Simulation summary

Crystal  Space group  Method  Magnetic moment [μB per formula unit]
InPt₂As  P6̄m2  r²SCAN+rVV10  0.00